DFT results

When conduction electrons in CdZnSe2 in Cm, #8 is calculated with HSE06 + spin-orbit coupling, the 600 K Seebeck coefficient when doped to 1e+18 carriers per cubic centimeter is -320 μV/K, the 600 K Seebeck coefficient when doped to 1e+19 carriers per cubic centimeter is -143 μV/K and the 600 K Seebeck coefficient when doped to 1e+20 carriers per cubic centimeter is -43 μV/K.
We ran HSE06 + spin-orbit coupling on positive charge carriers (holes) in AuTe2Cl in Cmcm, #63 and found that its 600 K Seebeck coefficient when doped to 1e+19 carriers per cubic centimeter is 11 μV/K and its 600 K Seebeck coefficient when doped to 1e+20 carriers per cubic centimeter is 31 μV/K.
When conduction electrons in AgPdRhO4 in Imma, #74 is calculated with HSE06 + spin-orbit coupling, the 600 K Seebeck coefficient when doped to 1e+18 carriers per cubic centimeter is -649 μV/K, the 600 K Seebeck coefficient when doped to 1e+19 carriers per cubic centimeter is -453 μV/K, the 600 K Seebeck coefficient when doped to 1e+20 carriers per cubic centimeter is -273 μV/K and the 600 K Seebeck coefficient when doped to 1e+21 carriers per cubic centimeter is -129 μV/K.
When conduction electrons in Rb2KBiF6 in Fm-3m, #225 is calculated with r²SCAN + spin-orbit coupling (remark: The electrons are so heavy that they may hop rather than move in bands, which the calculation assumes), the 600 K Seebeck coefficient when doped to 1e+18 carriers per cubic centimeter is -794 μV/K, the 600 K Seebeck coefficient when doped to 1e+19 carriers per cubic centimeter is -595 μV/K, the 600 K Seebeck coefficient when doped to 1e+20 carriers per cubic centimeter is -396 μV/K and the 600 K Seebeck coefficient when doped to 1e+21 carriers per cubic centimeter is -191 μV/K.
We ran r²SCAN + spin-orbit coupling on conduction electrons in Ag2B2SeS3 in C2, #5 and found that its 600 K Seebeck coefficient when doped to 1e+18 carriers per cubic centimeter is -467 μV/K, its 600 K Seebeck coefficient when doped to 1e+19 carriers per cubic centimeter is -273 μV/K, its 600 K Seebeck coefficient when doped to 1e+20 carriers per cubic centimeter is -119 μV/K and its 600 K Seebeck coefficient when doped to 1e+21 carriers per cubic centimeter is -72 μV/K.
When positive charge carriers (holes) in BiAs3S6 in P2_1/m, #11 is calculated with r²SCAN + spin-orbit coupling (remark: The undoped crystal's own electrons and holes change the coefficient by 10 μV/K or more up to 10¹⁹ per cm³ at 900 K, and the second set's often at heavier doping and lower temperature too. Those values hang on the gap, and on giving electrons and holes the same relaxation time. r2SCAN usually makes a gap too narrow. HSE06 gives these bands a gap of 1.26 eV), the 600 K Seebeck coefficient when doped to 1e+18 carriers per cubic centimeter is 648 μV/K, the 600 K Seebeck coefficient when doped to 1e+19 carriers per cubic centimeter is 453 μV/K, the 600 K Seebeck coefficient when doped to 1e+20 carriers per cubic centimeter is 256 μV/K and the 600 K Seebeck coefficient when doped to 1e+21 carriers per cubic centimeter is 81 μV/K.
When positive charge carriers (holes) in Ag2MgScF7 in Imm2, #44 is calculated with HSE06 + spin-orbit coupling (remark: The holes are so heavy that they may hop rather than move in bands, which the calculation assumes), the 600 K Seebeck coefficient when doped to 1e+18 carriers per cubic centimeter is 816 μV/K, the 600 K Seebeck coefficient when doped to 1e+19 carriers per cubic centimeter is 618 μV/K, the 600 K Seebeck coefficient when doped to 1e+20 carriers per cubic centimeter is 419 μV/K and the 600 K Seebeck coefficient when doped to 1e+21 carriers per cubic centimeter is 217 μV/K.
We ran HSE06 + spin-orbit coupling on conduction electrons in orthorhombic rubidium perchlorate and found that its 600 K Seebeck coefficient when doped to 1e+18 carriers per cubic centimeter is -504 μV/K, its 600 K Seebeck coefficient when doped to 1e+19 carriers per cubic centimeter is -308 μV/K and its 600 K Seebeck coefficient when doped to 1e+20 carriers per cubic centimeter is -130 μV/K.
We ran HSE06 + spin-orbit coupling on positive charge carriers (holes) in Sc2Se3 (scandium sesquiselenide) in C2/m, #12 and found that its 600 K Seebeck coefficient when doped to 1e+18 carriers per cubic centimeter is 533 μV/K, its 600 K Seebeck coefficient when doped to 1e+19 carriers per cubic centimeter is 337 μV/K, its 600 K Seebeck coefficient when doped to 1e+20 carriers per cubic centimeter is 156 μV/K and its 600 K Seebeck coefficient when doped to 1e+21 carriers per cubic centimeter is 52 μV/K.
When conduction electrons in TaMnFeGe in F-43m, #216 is calculated with r²SCAN + spin-orbit coupling (remark: The undoped crystal's own electrons and holes change the coefficient by 10 μV/K or more up to 10¹⁹ per cm³ at 600 K and up to 10²⁰ at 900 K, and the second set's often at heavier doping and lower temperature too. Those values, of which some even have their sign reversed, hang on the gap, and on giving electrons and holes the same relaxation time. HSE06 gives these bands a gap of 1.21 eV), the 600 K Seebeck coefficient when doped to 1e+18 carriers per cubic centimeter is -145 μV/K, the 600 K Seebeck coefficient when doped to 1e+19 carriers per cubic centimeter is -520 μV/K, the 600 K Seebeck coefficient when doped to 1e+20 carriers per cubic centimeter is -353 μV/K and the 600 K Seebeck coefficient when doped to 1e+21 carriers per cubic centimeter is -215 μV/K.
When conduction electrons in AgP3Se6 in C2, #5 is calculated with HSE06 + spin-orbit coupling, the 600 K Seebeck coefficient when doped to 1e+18 carriers per cubic centimeter is -587 μV/K, the 600 K Seebeck coefficient when doped to 1e+19 carriers per cubic centimeter is -391 μV/K, the 600 K Seebeck coefficient when doped to 1e+20 carriers per cubic centimeter is -209 μV/K and the 600 K Seebeck coefficient when doped to 1e+21 carriers per cubic centimeter is -81 μV/K.
When holes in CoAuS2 in P63/mmc is calculated with HSE06 + spin-orbit coupling, the 600 K Seebeck coefficient when doped to 1e+18 carriers per cubic centimeter is 541 μV/K, the 600 K Seebeck coefficient when doped to 1e+19 carriers per cubic centimeter is 346 μV/K and the 600 K Seebeck coefficient when doped to 1e+20 carriers per cubic centimeter is 170 μV/K.